Simulation summary

According to DFT-r2SCAN, Cu₂InGaS₄ (No. 82) has a ΔE_hull of 4 meV/atom, a cohesion energy of 3.78 eV/atom and a density of 4.59 g cm⁻³.

According to DFT-r2SCAN, Nb₈NiRu₃ (No. 12) has a mean Ru–neighbor distance (8 nearest neighbors) of 2.748 Å and a mean Ni–neighbor distance (8 nearest neighbors) of 2.734 Å.

According to DFT-PBEsol, Cs₂AgAuS₂ (No. 187) has a frequency of the lowest Γ-point optical mode (negative values denote imaginary frequencies) of 36.60 cm⁻¹.

According to r²SCAN+rVV10, Ca₄Sb₃ (No. 220) has a Ca 3d projected DOS at the Fermi level (states/eV per Ca atom) of 0.31, a Sb 5s projected DOS at the Fermi level (states/eV per Sb atom) of 0.006 and a Sb 5p projected DOS at the Fermi level (states/eV per Sb atom) of 1.25.

At the DFT-HSE06 level, O 1s in CaYO(BO₃) (No. 62) shows a binding energy relative to the valence band maximum of 526.99 eV.

According to DFT-r2SCAN, ErCo(CN)₆ (No. 194) has an averaged Er self-IFC of 265 N/m, an averaged Co self-IFC of 616 N/m, an averaged C self-IFC of 761 N/m and an averaged N self-IFC of 675 N/m.

According to DFT-r2SCAN, BaCu9Si4 (I4/mcm) (remark: metallic, and in good metals electrons carry most of the heat) has a Pugh's ratio B/G of 1.70, a longitudinal speed of sound of 5.74 km s⁻¹, a transverse wave speed cT of 3.30 km s⁻¹, a Debye-averaged speed of sound of 3.66 km s⁻¹, a Debye temperature TD of 454 K and a minimum lattice thermal conductivity of 1.2 W/mK.

According to DFT-r2SCAN, TiFeSi₂ (No. 55) has an imaginary dielectric function ε2 (interband only) at 3 eV of 16 and an imaginary dielectric function ε2 (interband only) at 5 eV of 13.

At the r²SCAN+U level, MgVSi₂O₆ (No. 15) shows a shear modulus G of 63.9 GPa, an E of 164 GPa, a Poisson's coefficient ν of 0.28, a density of 3.41 g cm⁻³, a bulk modulus under hydrostatic loading of 122 GPa and an A^U of 0.51.

At the r²SCAN+rVV10 level, a (0 1 0) slab of BaAu₂GeSe₄ (No. 23) (terminated by 2 Se, with BaAu₂Ge beneath, from the bulk band edges) shows a conduction band minimum below the vacuum level of 4.52 eV.

According to DFT-PBEsol, Pd₇P₃ (No. 148) has a temperature coefficient of resistance (TCR) at room temperature of 0.35 % per K, a ρ(77 K) of 14 μΩ-cm, a 8 nm wire resistivity at room temperature along the best of three axes of 91 μΩ-cm, a current-weighted electron mean free path at room temperature of 3.6 nm, a Drude scattering time τ at room temperature of 8.1 fs and an electronic part of the thermal conductivity at room temperature derived from the electrical resistivity via the W–F law of 11 W/mK.

According to rev-vdW-DF2, InSiS3 (P-31m) has a K0 of 35 GPa.

At the r²SCAN+rVV10 level, LaPb₃(110) on a LaYO₃(100) substrate shows a shortest interatomic distance across the interface of 2.24 Å and an interface dipole barrier of 0.78 eV.

At the r²SCAN+U+rVV10 level, CH10Cl3MnNO2 (P21/c) shows a magnitude of the Mn quadrupole coupling constant of 9.86 MHz, a highest Mn NQR frequency of 2.82 MHz, a Vzz(C) of 4.13 ×10²¹ V/m² and an EFG asymmetry (C) of 0.09.

At the DFT-r2SCAN level, Y₄Ge₂SeS (No. 10) shows a number of electrons in occupied 4d states per Y atom of 1.9, a number of electrons in occupied 4s states per Ge atom of 1.4, a band center ε_4s − EF of occupied Ge states of -7.84 eV, a number of electrons in occupied 4p states per Ge atom of 3.3, a band center ε_4p − EF of occupied Ge states of -1.39 eV and a number of electrons in occupied 4p states per Se atom of 4.7.

At the DFT-r2SCAN level, ScPd₂Zn (No. 225) shows a Drude plasma energy ħΩ_p of 6.71 eV, an rms band velocity at the Fermi level of 6.98 ×10⁵ m/s and an interconnect figure of merit ρλ of 7.88 ×10⁻¹⁶ Ω m².